Simulation summary

[hybrid DFT (HSE06)] Cm3Os2O10 [P-1]: calculated band gap Eg = 0.92 eV
[DFT (PBEsol)] CaCu₃SiGe₃O₁₂ [R3̄]: mean atomic volume = 9.2 Å3/atom